First-principles data

We ran r2SCAN on CdScCeH₇ (C2/m) and found that its unit-cell volume (80 atoms) is 793.6 Å³.

When Bi₂LaTe₂F₂ (R3̄m) is calculated with r²SCAN+rVV10, the unit-cell volume (hexagonal axes, Z = 6) is 1133 Å³.

We ran PET-OMat-S (machine-learned potential) on MnBi2O6 (P-31m) and found that its unit-cell volume is 125.9 Å³, its number of atoms in the cell is 9 and its volume per atom is 13.99 Å³.

We ran PBE on GaAlB2N4 (Pm) and found that its unit-cell volume is 68.49 Å³, its number of formula units Z is 1 and its volume per atom is 8.562 Å³.